First-principles data

| Compound | Symmetry | System | Functional | Calculated band gap [eV] |
|---|---|---|---|---|
| Ni₄VNb | Pmmn | - | r²SCAN | 0.00 |
| Ag2CdSnTe4 | I-42m | +2% uniaxial strain along [001] | HSE | 0.55 |
| RbScAu2Sb2 | P-3m1 | - | HSE | 0.00 |
| TaVSn2 | Imm2 | - | HSE | 0.00 |
| AmSe2Cl2 | C2/m | - | HSE | 1.42 |
| UBa₄S₆ | R3̄c | - | HSE | 2.68 |
| Ce₂CaSe₄ | I4̄2d | - | HSE | 2.61 |
| Al₂In₄P₃Sb₃ | P3m1 | +0.8% uniaxial strain along [11-20] | sX-LDA | 0.00 |